First-principles data

Q: What does hybrid DFT (HSE06) give for monoclinic Ag$_2$CdSiS$_3$Te [No. 8]?
A: The shortest distance between two atoms is 2.132 Å.